First-principles data

formula	space group	method	result
Pd4GeP	Pnma	r2SCAN	field gradient Vzz (Ge) 7.28 ×10²¹ V/m²; field gradient's asymmetry (Ge) 0.74; quadrupole coupling size (Ge) 34.5 MHz; highest NQR line (Ge) 5.48 MHz; field gradient Vzz (P) -2.31 ×10²¹ V/m²; field gradient's asymmetry (P) 0.57
Cd2VO3(PO4)	Cm	r2SCAN	field gradient Vzz (Cd) 6.55 ×10²¹ V/m²; field gradient's asymmetry (Cd) 0.82; field gradient Vzz (V) 5.09 ×10²¹ V/m²; field gradient's asymmetry (V) 0.37; quadrupole coupling size (V) 6.40 MHz; highest NQR line (V) 1.35 MHz
TlCd2NpO6	R3	r2SCAN	field gradient Vzz (Tl) 8.47 ×10²¹ V/m²; field gradient's asymmetry (Tl) 0.00
Y2Rh4GaGe3	P-4m2	r2SCAN	field gradient Vzz (Y) 2.77 ×10²¹ V/m²; field gradient's asymmetry (Y) 0.30; field gradient Vzz (Ga) -3.35 ×10²¹ V/m²; field gradient's asymmetry (Ga) 0.00; quadrupole coupling size (Ga) 13.9 MHz; highest NQR line (Ga) 6.93 MHz
ZrFe2Si2	I4/mmm	r2SCAN	field gradient Vzz (Si) 0.74 ×10²¹ V/m²; field gradient's asymmetry (Si) 0.00
SrLaMgIn	P4mm	r2SCAN	field gradient Vzz (In) -5.73 ×10²¹ V/m²; field gradient's asymmetry (In) 0.00; quadrupole coupling size (In) 107 MHz; highest NQR line (In) 17.8 MHz
Ba3GaAs	C2/m	r2SCAN+rVV10	field gradient Vzz (Ga) -1.12 ×10²¹ V/m²; field gradient's asymmetry (Ga) 0.32; quadrupole coupling size (Ga) 4.65 MHz; highest NQR line (Ga) 2.36 MHz; field gradient Vzz (As) 2.86 ×10²¹ V/m²; field gradient's asymmetry (As) 0.71
Ni4Rh4Cu	I4/mmm	r2SCAN	field gradient Vzz (Cu) -0.71 ×10²¹ V/m²; field gradient's asymmetry (Cu) 0.00; quadrupole coupling size (Cu) 3.80 MHz; highest NQR line (Cu) 1.90 MHz
magnesia	P42/mnm	r2SCAN	field gradient Vzz (Mg) 1.53 ×10²¹ V/m²; field gradient's asymmetry (Mg) 0.06; quadrupole coupling size (Mg) 7.34 MHz; highest NQR line (Mg) 2.20 MHz; field gradient Vzz (O) -0.68 ×10²¹ V/m²; field gradient's asymmetry (O) 0.66
Y2Ru2Zn	C2/c	r2SCAN	field gradient Vzz (Y) 7.09 ×10²¹ V/m²; field gradient's asymmetry (Y) 0.62; field gradient Vzz (Ru) 5.33 ×10²¹ V/m²; field gradient's asymmetry (Ru) 0.75; quadrupole coupling size (Ru) 59.3 MHz; highest NQR line (Ru) 16.3 MHz
NbAu4Zn3	P4/mmm	r2SCAN	field gradient Vzz (Nb) 5.43 ×10²¹ V/m²; field gradient's asymmetry (Nb) 0.00; quadrupole coupling size (Nb) 42.1 MHz; highest NQR line (Nb) 7.01 MHz
Rb2KAs2Cl9	P321	r2SCAN+rVV10	field gradient Vzz (Rb) -0.27 ×10²¹ V/m²; field gradient's asymmetry (Rb) 0.00; quadrupole coupling size (Rb) 0.869 MHz; highest NQR line (Rb) 0.435 MHz; field gradient Vzz (K) 0.59 ×10²¹ V/m²; field gradient's asymmetry (K) 0.00
Ba3S4I2	C2/c	r2SCAN+rVV10	field gradient Vzz (I) -5.44 ×10²¹ V/m²; field gradient's asymmetry (I) 0.23; quadrupole coupling size (I) 90.4 MHz; highest NQR line (I) 26.8 MHz
Co2RhTa4Se12	C2/m	r2SCAN+rVV10	field gradient Vzz (Co) -5.23 ×10²¹ V/m²; field gradient's asymmetry (Co) 0.49; quadrupole coupling size (Co) 53.1 MHz; highest NQR line (Co) 11.1 MHz; field gradient Vzz (Rh) 8.94 ×10²¹ V/m²; field gradient's asymmetry (Rh) 0.80
TaWTe4	Cm	r2SCAN+rVV10	field gradient Vzz (Ta) -10.3 ×10²¹ V/m²; field gradient's asymmetry (Ta) 0.41; quadrupole coupling size (Ta) 789 MHz; highest NQR line (Ta) 166 MHz; field gradient Vzz (W) -16.2 ×10²¹ V/m²; field gradient's asymmetry (W) 0.90
HfV4In	F-43m	r2SCAN	field gradient Vzz (Hf) -1.06 ×10²¹ V/m²; field gradient's asymmetry (Hf) 0.00; quadrupole coupling size (Hf) 86.4 MHz; highest NQR line (Hf) 18.5 MHz; field gradient Vzz (V) -3.24 ×10²¹ V/m²; field gradient's asymmetry (V) 0.08
Ba2AgZn3Sn4	P-4m2	r2SCAN	field gradient Vzz (Ba) 2.80 ×10²¹ V/m²; field gradient's asymmetry (Ba) 0.89; quadrupole coupling size (Ba) 16.0 MHz; highest NQR line (Ba) 8.99 MHz; field gradient Vzz (Ag) -2.88 ×10²¹ V/m²; field gradient's asymmetry (Ag) 0.00
Ca7Sb3N2	I4/mmm	r2SCAN+rVV10	field gradient Vzz (N) 0.92 ×10²¹ V/m²; field gradient's asymmetry (N) 0.00; quadrupole coupling size (N) 0.455 MHz; highest NQR line (N) 0.341 MHz
UNi4In	F-43m	r2SCAN	field gradient Vzz (Ni) -4.78 ×10²¹ V/m²; field gradient's asymmetry (Ni) 0.13; quadrupole coupling size (Ni) 18.7 MHz; highest NQR line (Ni) 9.38 MHz; field gradient Vzz (In) 0.23 ×10²¹ V/m²; field gradient's asymmetry (In) 0.00
Y3Mg3Pt2Cu	P-62m	r2SCAN	field gradient Vzz (Cu) 0.72 ×10²¹ V/m²; field gradient's asymmetry (Cu) 0.00; quadrupole coupling size (Cu) 3.85 MHz; highest NQR line (Cu) 1.92 MHz
ScCu6Si2	P4/mmm	r2SCAN	field gradient Vzz (Sc) 0.45 ×10²¹ V/m²; field gradient's asymmetry (Sc) 0.00; quadrupole coupling size (Sc) 2.42 MHz; highest NQR line (Sc) 0.518 MHz; field gradient Vzz (Si) 1.35 ×10²¹ V/m²; field gradient's asymmetry (Si) 0.00
Sc3Mg3PdAu2	P-62m	r2SCAN	field gradient Vzz (Sc) 1.39 ×10²¹ V/m²; field gradient's asymmetry (Sc) 0.65; quadrupole coupling size (Sc) 7.42 MHz; highest NQR line (Sc) 1.52 MHz; field gradient Vzz (Mg) -0.37 ×10²¹ V/m²
V6AuSb	Pm-3	r2SCAN	field gradient Vzz (V) 2.65 ×10²¹ V/m²; field gradient's asymmetry (V) 0.49; quadrupole coupling size (V) 3.33 MHz; highest NQR line (V) 0.696 MHz; field gradient Vzz (Sb) 2.30 ×10²¹ V/m²; field gradient's asymmetry (Sb) 0.00
Fe2Pd8Zn	C2/m	r2SCAN	field gradient Vzz (Fe) -1.62 ×10²¹ V/m²; field gradient's asymmetry (Fe) 0.61; field gradient Vzz (Zn) -1.79 ×10²¹ V/m²; field gradient's asymmetry (Zn) 0.11; quadrupole coupling size (Zn) 5.28 MHz; highest NQR line (Zn) 1.58 MHz
UMnAsN	P4/nmm	r2SCAN	field gradient Vzz (Mn) 1.85 ×10²¹ V/m²; field gradient's asymmetry (Mn) 0.46; quadrupole coupling size (Mn) 14.7 MHz; highest NQR line (Mn) 4.26 MHz; field gradient Vzz (As) -1.16 ×10²¹ V/m²; field gradient's asymmetry (As) 0.06
MgCdIn4S8	R3m	r2SCAN	field gradient Vzz (Mg) -0.032 ×10²¹ V/m²; field gradient's asymmetry (Mg) 0.00; quadrupole coupling size (Mg) 0.153 MHz; highest NQR line (Mg) 0.046 MHz; field gradient Vzz (Cd) 3.74 ×10²¹ V/m²; field gradient's asymmetry (Cd) 0.00
LaAg2CuF8	P-1	r2SCAN+U	field gradient Vzz (Cu) -14.8 ×10²¹ V/m²; field gradient's asymmetry (Cu) 0.07; quadrupole coupling size (Cu) 78.9 MHz; highest NQR line (Cu) 39.5 MHz
Ba2Pt4ZnGa3	P-4m2	r2SCAN	field gradient Vzz (Ba) 1.60 ×10²¹ V/m²; field gradient's asymmetry (Ba) 0.08; quadrupole coupling size (Ba) 9.14 MHz; highest NQR line (Ba) 4.57 MHz; field gradient Vzz (Zn) 3.07 ×10²¹ V/m²; field gradient's asymmetry (Zn) 0.00
VCrRh6	P-6m2	r2SCAN	field gradient Vzz (V) -0.96 ×10²¹ V/m²; field gradient's asymmetry (V) 0.00; quadrupole coupling size (V) 1.20 MHz; highest NQR line (V) 0.258 MHz; field gradient Vzz (Cr) -0.20 ×10²¹ V/m²; field gradient's asymmetry (Cr) 0.00
TlAuCl3	C2/m	r2SCAN+rVV10	field gradient Vzz (Tl) -3.50 ×10²¹ V/m²
NiGa2S4	P-3m1	r2SCAN+rVV10	field gradient Vzz (Ni) 1.68 ×10²¹ V/m²; field gradient's asymmetry (Ni) 0.29; quadrupole coupling size (Ni) 6.60 MHz; highest NQR line (Ni) 3.35 MHz; field gradient Vzz (Ga) -7.04 ×10²¹ V/m²; field gradient's asymmetry (Ga) 0.02
manganese monogermanide	P6/mmm	r2SCAN	field gradient Vzz (Mn) -6.65 ×10²¹ V/m²; field gradient's asymmetry (Mn) 0.80; quadrupole coupling size (Mn) 53.0 MHz; highest NQR line (Mn) 14.5 MHz